Computed values

[DFT (r2SCAN)] CdZn3TeSe2S in Cm, No. 8: cell volume = 395.8 Å³, number of formula units Z = 2
[DFT (r2SCAN)] Tc2WHf in Fm-3m, No. 225: cell volume = 255.5 Å³, number of atoms in the cell = 16
[r2SCAN+U] FeAl2SnO6 in P1: cell volume (10 atoms) = 98.90 Å³, volume per atom = 9.890 Å³
[TM] Fe2LaSi2 in I4/mmm, No. 139: cell volume = 157.7 Å³, number of atoms in the cell = 10
[hybrid DFT (HSE06)] Sn2Si3GeSe12 in P1, No. 1: cell volume (Z = 1) = 516.3 Å³, volume per atom = 28.68 Å³
[DFT (r2SCAN)] HfY2CaSe6 in P2_1/c, No. 14: cell volume (Z = 4) = 1161 Å³
[GFN1-xTB (tight binding)] W3TiS4Se4 in P3m1, No. 156: cell volume (Z = 1) = 213.6 Å³
[DFT (r2SCAN)] Cs3HSe2O8 in C2/m: cell volume (Z = 2) = 546.8 Å³
[DFT (r2SCAN)] Ir4Ba3Ge16 in I4/mmm, No. 139: cell volume (46 atoms) = 961.9 Å³
[DFT (r2SCAN)] Ga7Pd5Ca in Imm2, No. 44: cell volume (26 atoms) = 427.4 Å³
[r2SCAN+rVV10] TaCuO3 in R-3c, No. 167: cell volume (hexagonal axes, Z = 6) = 327.6 Å³, volume per atom = 10.92 Å³
[DFT (PBEsol)] Ni5Mg in Cmmm, No. 65: cell volume (12 atoms) = 134.2 Å³, volume per atom = 11.18 Å³
[GFN1-xTB (tight binding)] SiSn in P63mc: cell volume = 110.0 Å³, number of atoms in the cell = 4
[DFT (r2SCAN)] LaCaSe2 in R-3m, No. 166: cell volume (hexagonal axes) = 326.8 Å³, number of atoms in the cell = 12, volume per atom = 27.24 Å³
[DFT (r2SCAN)] TiScCN in R3m, No. 160: cell volume (hexagonal axes, Z = 3) = 129.7 Å³
[DFT (PBEsol)] WGaScO6 in P-31c, No. 163: cell volume (18 atoms) = 193.8 Å³
[r2SCAN+D3(BJ)] Pt2ZrSe3Te3 in Cm, No. 8: cell volume = 453.9 Å³, number of atoms in the cell = 18
[DFT (r2SCAN)] PuCa2O4 in Pbam, No. 55: cell volume = 200.2 Å³, number of formula units Z = 2
[DFT (PBEsol)] AlB2 in P6/mmm, No. 191: cell volume = 25.41 Å³, number of formula units Z = 1
[r2SCANh] Cu2HgSiTe3Se in Cm: cell volume = 424.0 Å³, number of atoms in the cell = 16
[PET-OMat-S (machine-learned potential)] ZnPdBe4 in F-43m, No. 216: cell volume = 235.9 Å³, number of atoms in the cell = 24
[optB88-vdW] ordered Cd0.2Hg0.8S0.6Te0.4 in Cm, No. 8: cell volume = 605.4 Å³, number of atoms in the cell = 20, volume per atom = 30.27 Å³
[WC] ordered Al0.25In0.75As in P-43m, No. 215: cell volume (8 atoms) = 213.1 Å³
[DFT (PBEsol)] Ni3Ba in R-3m, No. 166: cell volume (hexagonal axes) = 223.9 Å³, number of atoms in the cell = 12
[r2SCAN+rVV10] PtSr2P2 in Immm, No. 71: cell volume = 227.6 Å³, number of formula units Z = 2
[DFT (r2SCAN)] Ga2CuCo in I-4m2, No. 119: cell volume (Z = 2) = 98.78 Å³, volume per atom = 12.35 Å³
[DFT (PBEsol)] Sc5C3N in P6_3mc, No. 186: cell volume = 273.7 Å³, number of formula units Z = 2
[PET-MAD-S 1.6 (machine-learned potential)] ilmenite SnZnO3: cell volume (hexagonal axes) = 341.9 Å³, number of formula units Z = 6
[DFT (r2SCAN)] ReGa2N3 in P6_3/mmc, No. 194: cell volume (12 atoms) = 149.4 Å³
[PBE+D3(BJ)] WMo2NbSe8 in Pmm2, No. 25: cell volume (12 atoms) = 240.2 Å³
[DFT (r2SCAN)] OsCoTa in P6_3/mmc, No. 194: cell volume = 82.74 Å³, number of atoms in the cell = 6
[PET-OMat-S (machine-learned potential)] InAu2Ag in F222, No. 22: cell volume (Z = 4) = 302.0 Å³